Calculated properties

r²SCAN run on tetragonal Nb2Ni2Sn in P4_2/mnm finished: net magnetic moment = 0.38 μB/formula unit
SCAN run on trigonal Co4NiCu in P3m1 (remark: another spin order may be lower) finished: net magnetic moment = 7.77 μB/formula unit
GGA-PBE run on hexagonal CaPt3Al2 in P6/mmm finished: net magnetic moment = 0.00 μB/formula unit
HSE run on tetragonal Ag2MgSiTe4 in I-4 finished: net magnetic moment = 0.00 μB/formula unit
GGA-PBEsol run on monoclinic La5ThAlGe5 in P2_1/m finished: net magnetic moment = 0.00 μB/formula unit
HSE run on sinhalite (MgAlBO4) finished: net magnetic moment = 0.00 μB/formula unit
HSE run on Ag2ScAlHf2Se8 in P2221 finished: net magnetic moment = 0.00 μB/formula unit
r²SCAN run on hexagonal ErTa7O19 in P-6c2 (remark: 4f moments left out) finished: net magnetic moment = 0.00 μB/formula unit
r²SCAN run on Ba2TiNbO6 in Fm-3m finished: net magnetic moment = 0.00 μB/formula unit
r²SCAN run on Cu2AgSn in P63/mmc finished: net magnetic moment = 0.00 μB/formula unit
GGA-PBEsol run on rhombohedral FeZn5 in R32 (remark: not the ground state) finished: net magnetic moment = 1.40 μB/formula unit
r²SCAN run on monoclinic Th(SeO3)(SeO4) in P2_1/c finished: net magnetic moment = 0.00 μB/formula unit